DFT results

Mo$_3$TiN$_4$ (space group Pm$\bar{3}$m) | PBEsol+DMFT at 600 K | magnetic-ion PDOS normalized to the total DOS at the poorer DMFT gap edge (0 when the gap is absent or determined by a wide band) 0.00 %
Al$_8$Mn$_4$Ca (space group I4/mmm), double counting: fixed, bands: pbesol, kelvin: 600 | PBEsol+DMFT at 600 K with a fixed double counting | magnetic-ion PDOS normalized to the total DOS at the poorer DMFT gap edge (0 when the gap is absent or determined by a wide band) 0.00 % | mean long-time local moment on manganese in dynamical mean-field theory 1.44 μ_B
Nb$_4$Ba$_4$O$_{11}$ (space group P4/mmm) | r2SCAN+DMFT at 600 K | magnetic-ion PDOS normalized to the total DOS at the poorer DMFT gap edge (0 when the gap is absent or determined by a wide band) 0.00 %
Al$_2$Fe$_6$B (space group P$\bar{6}$2m) | r2SCAN+DMFT at 600 K with a fixed double counting | magnetic-ion PDOS normalized to the total DOS at the poorer DMFT gap edge (0 when the gap is absent or determined by a wide band) 0.00 %